DFT results

formula & space group & case & method & result \\
\hline
ordered Mg0.25Cd0.75Te & P-43m, cubic & V(Te)× defect, Te-rich growth conditions & r2SCAN+rVV10 & unrelaxed defect formation energy 4.00 eV; net magnetic moment change Δμ 0.0 μB \\
SrMg2N2 & P-3m1 & neutral N vacancy, N-rich & r²SCAN & unrelaxed defect formation energy 4.70 eV \\
garnet-type Ca3In2Si3O12 & - & V(In)× defect, In-rich growth conditions & r²SCAN & unrelaxed defect formation energy 10.80 eV; net magnetic moment change Δμ 1 μB \\
NaCl-type ScBi & - & V(Sc)× defect, Sc-rich growth conditions & r2SCAN+rVV10 & unrelaxed defect formation energy 3.19 eV; net magnetic moment change Δμ 0.0 μB \\